PBE+U predicts that V2Se2O11 (C2/c, no. 15) has a cell volume (60 atoms) of 858.6 Å³.
r²SCAN predicts that CuBO2 (I-42d, no. 122) has a volume of the unit cell of 128.3 Å³, a number of atoms in the cell of 16 and a volume per atom of 8.020 Å³.
r²SCAN predicts that Hf3OsC2 (P-3m1, no. 164) has a volume of the unit cell of 85.74 Å³ and a number of atoms in the cell of 6.
r²SCAN gives Ca2RhIrSb2 (Ibam, no. 72) a unit cell volume of 544.6 Å³ and a number of atoms in the cell of 24.
GGA-PBE predicts that Mg3Cu3As4 (P-43m, no. 215) has a unit cell volume of 204.0 Å³ and a number of formula units Z of 1.
HISS predicts that AgHfNbO5 (C2/c, no. 15) has a unit cell volume (32 atoms) of 501.6 Å³.
r²SCAN gives NbIrCuAl (P-43m) a volume of the unit cell (Z = 4) of 238.9 Å³.
r2SCANh predicts that Al3B2As5 (Imm2, no. 44) has a volume of the unit cell (Z = 2) of 376.7 Å³ and a volume per atom of 18.84 Å³.
MACE-MPA-0 (machine-learned potential) predicts that Na3Cu5O4 (Cm) has a volume of the unit cell (Z = 2) of 345.2 Å³.
r2SCAN+rVV10 gives PtBiSb (P2_13, no. 198) a volume of the unit cell (12 atoms) of 288.5 Å³.
r2SCAN+D3(BJ) gives BaSrBiF (P4/nmm, no. 129) a conventional cell volume (8 atoms) of 259.3 Å³.
PET-MAD-S 1.6+D3(BJ) (machine-learned potential) predicts that KF (Fm-3m, no. 225) has a conventional cell volume (8 atoms) of 147.9 Å³.
WC gives m-HfO2 a unit cell volume of 136.5 Å³, a number of atoms in the cell of 12 and a volume per atom of 11.38 Å³.
r²SCAN gives SiSn (Pm-3m) a cell volume of 42.17 Å³, a number of atoms in the cell of 2 and a volume per atom of 21.09 Å³.
r²SCAN gives Sr2NiRh4Sn3 (P-4m2, no. 115) a unit-cell volume of 210.0 Å³, a number of formula units Z of 1 and a volume per atom of 21.00 Å³.
GGA-PBEsol gives Ta7Nb2Ga4C6 (P2/m, no. 10) a unit cell volume (38 atoms) of 506.9 Å³.
r²SCAN predicts that BaHgCdBi2 (Pnma, no. 62) has a cell volume V (Z = 4) of 672.0 Å³.
r²SCAN gives K2Sr2Ge2O7 (P-3, no. 147) a unit cell volume (Z = 1) of 234.2 Å³.
GGA-PBEsol predicts that Ba4Y2ScSbSe10 (Cm, no. 8) has a volume of the conventional unit cell of 1042 Å³ and a number of formula units Z of 2.
r²SCAN gives Hf2Ti3VN6 (Cm, no. 8) a unit cell volume (24 atoms) of 244.6 Å³.
PET-OMat-S (machine-learned potential) predicts that CoNiGeSi (Pmn2_1, no. 31) has a volume of the unit cell of 101.5 Å³ and a number of formula units Z of 2.
r²SCAN predicts that ZrRh (Pm-3m) has a unit cell volume (Z = 1) of 35.34 Å³ and a volume per atom of 17.67 Å³.
GGA-PBEsol predicts that InScO3 (R3c) has a conventional cell volume (hexagonal axes) of 363.9 Å³ and a number of formula units Z of 6.
r2SCAN+rVV10 gives KNbWO6 (Cc, no. 9) a unit cell volume of 561.2 Å³ and a number of formula units Z of 4.
PET-OMat-S+D3(BJ) (machine-learned potential) predicts that Li6Br2I3Cl (P1, no. 1) has a cell volume V (12 atoms) of 316.1 Å³ and a volume per atom of 26.34 Å³.
EAM (force field) gives FePdNi2Pt (P1, no. 1) a cell volume of 124.0 Å³ and a number of formula units Z of 2.
TM predicts that ScSn (Cmcm) has a cell volume of 185.4 Å³ and a number of formula units Z of 4.
r2SCAN+U gives GdFe3(BO3)4 (R32, no. 155) a cell volume (hexagonal axes, 60 atoms) of 603.6 Å³ and a volume per atom of 10.06 Å³.
GGA-PBEsol gives PtCoNi2Si4 (Pm, no. 6) a unit cell volume (8 atoms) of 99.81 Å³.
vdW-DF-C09 gives BaPtWO6 (P312, no. 149) a conventional cell volume (9 atoms) of 137.2 Å³.
r²SCAN gives Ir2SbAsTe2 (Pm, no. 6) a unit-cell volume of 131.9 Å³ and a number of formula units Z of 1.
r²SCAN predicts that Mg2CrTi3S8 (R-3m, no. 166) has a unit cell volume (hexagonal axes) of 825.7 Å³ and a number of formula units Z of 3.